{"formula": "LaNi4Sb2", "sg": "R-3m", "xc": "GGA-PBEsol", "unit cell volume (hexagonal axes, Z = 3) [Å³]": 359.5, "volume per atom [Å³]": 17.12}
{"formula": "GaMo₄GeC₂", "sg": "P6̄m2, hexagonal", "xc": "GGA-PBEsol", "cell volume [Å³]": 104.4, "number of formula units Z": 1}
{"formula": "InAl₅Sb₆", "sg": "P31m, trigonal", "xc": "r²SCAN", "cell volume V [Å³]": 364.7, "number of atoms in the cell": 12}
{"formula": "La4BiSb3", "sg": "Pm-3m", "xc": "GGA-PBE", "unit cell volume (Z = 1) [Å³]": 284.5}
{"formula": "Al₂Pd₄Co", "sg": "Pnma, orthorhombic", "xc": "GGA-PBE", "cell volume (28 atoms) [Å³]": 399.3}
{"formula": "SnTi₂O₆", "sg": "P3̄1m, trigonal", "xc": "r²SCAN", "cell volume [Å³]": 96.79, "number of formula units Z": 1}
{"formula": "Be₄TeSe₇", "sg": "F4̄3m, cubic", "xc": "GGA-PBE", "unit-cell volume [Å³]": 1177, "number of formula units Z": 4}
{"formula": "Zr₂RuN", "sg": "Immm, orthorhombic", "xc": "GGA-PBEsol", "unit-cell volume [Å³]": 125.9, "number of formula units Z": 2}
{"formula": "InTbBa₃S₆", "sg": "R3̄c, rhombohedral", "xc": "r2SCAN+rVV10", "unit cell volume (hexagonal axes, Z = 6) [Å³]": 1750}
{"formula": "SrRaSTe", "sg": "Cm, monoclinic", "xc": "HSE", "unit cell volume [Å³]": 1180, "number of formula units Z": 8}
{"formula": "orthorhombic yttrium chromite", "xc": "r²SCAN", "unit cell volume [Å³]": 218.2, "number of atoms in the cell": 20}
{"formula": "AlAu₅", "sg": "Pmmn, orthorhombic", "xc": "r²SCAN", "cell volume V (Z = 2) [Å³]": 204.6}
{"formula": "2H-CuYO₂", "xc": "r²SCAN", "unit cell volume (8 atoms) [Å³]": 122.6}
{"formula": "CuBS2", "sg": "I-42d", "xc": "DFT-LDA", "volume of the unit cell [Å³]": 215.7, "number of atoms in the cell": 16, "volume per atom [Å³]": 13.48}
{"formula": "MoW₂N₃", "sg": "P6̄m2, hexagonal", "xc": "SevenNet-l3i5 (machine-learned potential)", "unit cell volume [Å³]": 62.38, "number of atoms in the cell": 6}
{"formula": "Cd2ZnS3", "sg": "I-4m2", "xc": "r²SCAN", "cell volume [Å³]": 280.1, "number of atoms in the cell": 12}